Calculated properties

Compound; Space group; Case; Theory; Remark; Result
bismite (bismuth oxide); -; F on the O site (F(O)), 4e site (0.28, 0.2, 0.21); r2SCAN with HSE06 band edges; -; "transition level above valence band (+1/-1) 2.79 eV; transition level below conduction band (+1/-1) 0.58 eV"
GeSb4S7; #11; Ho on the Sb site (Ho(Sb)), 2e site (0.85, 0.25, 0.45); r2SCAN+rVV10 with HSE06 band edges; "further charges may be stable; 4f levels left out"; "transition level above valence band (+2/0) 0.06 eV; transition level below conduction band (+2/0) 1.57 eV; transition level above valence band (0/-2) 1.48 eV; transition level below conduction band (0/-2) 0.15 eV"
CsTa3O6(SeO3)2; #164; W on the Ta site (W(Ta)), 2d (1/3, 2/3, z) with z = 0.3; DD-RSH-CAM; further charges may be stable; "transition level above valence band (+1/0) 4.31 eV; transition level below conduction band (+1/0) 1.46 eV; transition level above valence band (0/-2) 4.62 eV; transition level below conduction band (0/-2) 1.16 eV"
lead selenide; #63; vacancy on the Pb sublattice (V(Pb)); r2SCAN+rVV10 with HSE06 band edges; further charges may be stable; "transition level above valence band (+2/-2) 0.29 eV; transition level below conduction band (+2/-2) 1.04 eV"
corundum-type indium oxide; #167; C on the O site (C(O)); DFT-HSE06; further charges may be stable; "transition level above valence band (+1/-1) 2.67 eV; transition level below conduction band (+1/-1) 0.07 eV"
epsilon-gallium selenide; -; N on the Se site (N(Se)), Wyckoff position 2i (2/3, 1/3, 0.15); DFT-HSE06; -; "transition level above valence band (0/-1) 0.20 eV; transition level below conduction band (0/-1) 1.64 eV"
ordered CuBSe0.5S1.5; #5; vacancy on the S sublattice (V(S)), Wyckoff site 4c, atomic coordinates 0.25, 0.77, 0.31; DFT-HSE06; further charges may be stable; "transition level above valence band (+2/0) 0.60 eV; transition level below conduction band (+2/0) 1.97 eV; transition level above valence band (0/-1) 1.39 eV; transition level below conduction band (0/-1) 1.18 eV; transition level above valence band (-1/-2) 2.02 eV; transition level below conduction band (-1/-2) 0.55 eV"
4H-silicon carbide; #186; Al–Mg complex (Al(Si)–Mg(Si)); DFT-r2SCAN; -; "transition level above valence band (0/-1) 0.36 eV; transition level above valence band (-1/-2) 0.76 eV; transition level above valence band (-2/-3) 1.50 eV"
ordered Mg0.5Zn0.5Te; #122; Li on the Zn site (Li(Zn)); DFT-HSE06; further charges may be stable; "transition level above valence band (0/-1) 0.11 eV; transition level below conduction band (0/-1) 2.68 eV"
cubic magnesium silicide; -; Li in an interstitial position (Li(i)); r2SCAN with HSE06 band edges; -; "transition level above valence band (+1/0) 0.55 eV; transition level below conduction band (+1/0) 0.01 eV"
monoclinic hafnium oxide; -; F–Sc complex (F(O)–Sc(Hf)); PBE0; -; "transition level above valence band (+1/0) 0.60 eV; transition level above valence band (0/-1) 6.08 eV"
kyawthuite (BiSbO4); C2/c; N on O's site, site 8f at 0.19 0.46 0.68; r2SCAN with HSE06 band edges; -; "transition level above valence band (+1/0) 1.25 eV; transition level below conduction band (+1/0) 3.05 eV; transition level above valence band (0/-1) 2.08 eV; transition level below conduction band (0/-1) 2.21 eV"
AgInTeSe; #9; Fe on the In site (Fe(In)); DFT-HSE06; -; "transition level above valence band (0/-1) 0.37 eV; transition level below conduction band (0/-1) 0.55 eV"
Si5O(PO4)6; R-3; Al on Si's site, site 6c at 0 0 0.43; DD-RSH-CAM; further charges may be stable; "transition level above valence band (0/-1) 2.64 eV; transition level below conduction band (0/-1) 8.27 eV"
BaAl2O(BO3)2; R32; Ni on Al's site; r2SCAN with HSE06 band edges; -; "transition level above valence band (+1/0) 0.79 eV; transition level below conduction band (+1/0) 5.60 eV; transition level above valence band (0/-1) 3.03 eV; transition level below conduction band (0/-1) 3.36 eV; transition level above valence band (-1/-2) 6.30 eV"
AgZn2InS4; #121; H in an interstitial position (H(i)); DFT-HSE06; -; "transition level above valence band (+1/-1) 1.99 eV; transition level below conduction band (+1/-1) 0.19 eV"
CsTmS2; #166; native Cs interstitial (Cs(i)); DFT-HSE06; 4f levels left out; "transition level above valence band (+1/0) 2.95 eV; transition level below conduction band (+1/0) 0.05 eV"
α-quartz SiO2; P3221; B on Si's site next to interstitial F; DFT-r2SCAN; "B_Si–F_i(-2) is lower with its parts further apart; B_Si–F_i can rearrange into a lower defect"; transition level above valence band (-1/-2) 3.43 eV
hafnon (hafnium silicate); -; Ti–vacancy complex (Ti(Hf)–V(Si)); DFT-HSE06; "the host may rearrange around Ti_Hf–v_Si(+1); a lower state of Ti_Hf–v_Si(+1) may be missing; Ti_Hf–v_Si can rearrange into a lower defect"; "transition level above valence band (+1/-1) 2.26 eV; transition level below conduction band (+1/-1) 4.98 eV"
lanthanum calcium oxyborate; #8; Li on the Ca site (Li(Ca)), 4b position, fractional coordinates 0.13, 0.32, 0.34; DFT-HSE06; further charges may be stable; "transition level above valence band (0/-1) 0.63 eV; transition level below conduction band (0/-1) 5.43 eV"
Mg2InPN4; #31; C on the N site (C(N)), site at 0 0.39 0.08, multiplicity 2, Wyckoff letter a; r2SCAN with HSE06 band edges; -; "transition level above valence band (+1/0) 0.74 eV; transition level below conduction band (+1/0) 2.48 eV; transition level above valence band (0/-1) 1.99 eV; transition level below conduction band (0/-1) 1.23 eV"
AgCdInSe3; Cm; N on Se's site, site 2a at 0.17 0 0.9; DD-RSH-CAM; -; "transition level above valence band (0/-1) 0.04 eV; transition level below conduction band (0/-1) 1.06 eV"
Sr2GeO4; Fddd; Ge vacancy; r2SCAN with HSE06 band edges; further charges may be stable; "transition level above valence band (+3/+2) 0.47 eV; transition level below conduction band (+3/+2) 4.76 eV; transition level above valence band (+2/+1) 1.26 eV; transition level below conduction band (+2/+1) 3.97 eV; transition level above valence band (+1/0) 2.30 eV; transition level below conduction band (+1/0) 2.93 eV"
monoclinic gallium oxide; -; Li–Zn complex (Li(Ga)–Zn(Ga)); DFT-r2SCAN; -; "transition level above valence band (0/-1) 0.56 eV; transition level above valence band (-1/-2) 1.05 eV; transition level above valence band (-2/-3) 1.54 eV"
octachloronaphthalene; #14; vacancy on the C sublattice (V(C)), 4e site (0.34, 0.06, 0.3); DFT-HSE06; -; "transition level above valence band (0/-1) 1.18 eV; transition level below conduction band (0/-1) 1.74 eV"
orthorhombic calcium metagermanate perovskite; -; Ca-on-Ge antisite (Ca(Ge)); DD-RSH-CAM; further charges may be stable; "transition level above valence band (-1/-2) 2.07 eV; transition level below conduction band (-1/-2) 3.10 eV"
wurtzite aluminum nitride; -; C–vacancy complex (C(N)–V(Al)); PBE0; "C_N–v_Al(+3) can rearrange into a lower defect; C_N–v_Al(+3) may not be converged; C_N–v_Al(+2) can rearrange into a lower defect; C_N–v_Al(+2) may not be converged; C_N–v_Al can rearrange into a lower defect"; transition level above valence band (+3/+2) 1.29 eV
sulvanite Cu3NbTe4; P-43m; W on Nb's site; r2SCAN+rVV10 with HSE06 band edges; further charges may be stable; "transition level above valence band (+1/0) 1.08 eV; transition level below conduction band (+1/0) 0.44 eV"
tri-α-PbO2-type zinc tantalate; -; Li on the Zn site (Li(Zn)); DD-RSH-CAM; -; "transition level above valence band (0/-1) 1.66 eV; transition level below conduction band (0/-1) 4.09 eV"
Cd3SeS2; #43; vacancy on the Se sublattice (V(Se)); DFT-HSE06; further charges may be stable; "transition level above valence band (+2/0) 1.27 eV; transition level below conduction band (+2/0) 0.62 eV"
CaB4S7; #31; Cl on the S site (Cl(S)), 4b position, fractional coordinates 0.12, 0.33, 0.47; DFT-HSE06; -; "transition level above valence band (+1/0) 2.75 eV; transition level below conduction band (+1/0) 1.02 eV; transition level above valence band (0/-1) 2.96 eV; transition level below conduction band (0/-1) 0.81 eV"
AgCd2GaSe4; #121; vacancy on the Ag sublattice (V(Ag)); DD-RSH-CAM; further charges may be stable; "transition level above valence band (+1/-1) 0.25 eV; transition level below conduction band (+1/-1) 1.69 eV"